First-principles data

Q: What does r2SCAN+rVV10 give for a P2_1/c TaON(11-1)/I-42d AgInTe2(001) stack?
A: The work of separation (WoS) is 0.61 J m-2, the minimum distance across the interface d_min is 2.15 Å and the interfacial dipole is -0.86 eV.

Q: What does r2SCAN+rVV10 give for Fm-3m ThSe(100) on Pnma NdScO3(101) (remark: this method failed a lab check: work of separation)?
A: The work of separation (WoS) is 1.46 J m-2.